r2SCAN+rVV10 predicts that O6 Sr2 Ti1 Zr1 [#6] has a unit cell volume of 172.8 Å³ and a number of atoms in the cell of 10.
r2SCAN+rVV10 predicts that MoAgAsS [P63mc] has a unit cell volume of 148.7 Å³, a number of atoms in the cell of 8 and a volume per atom of 18.59 Å³.
DFT (r2SCAN) gives Ag5 Ca1 In7 [#44] a unit cell volume (Z = 2) of 568.4 Å³.
hybrid DFT (HSE06) predicts that Ba1 O3 Sr2 [#164] has a unit cell volume of 110.5 Å³ and a number of formula units Z of 1.